First-principles data

compound; space group; case; method; surface energy σ [J/m^2]
(001)-oriented GePd₆PtTe₂ surface; I4mm; -; DFT (r2SCAN); 0.44
(0001)-oriented Hf₂N₂Zr surface; R3̄m; terminated by Hf over N; DFT (r2SCAN); 2.59
CN; Pnnm; (130) surface; DFT (r2SCAN); 0.93
(112̄0)-oriented CdMg₂Te₄Zn surface; R3m; 4.5 Å film; MACE-MPA-0 (machine-learned potential); 0.21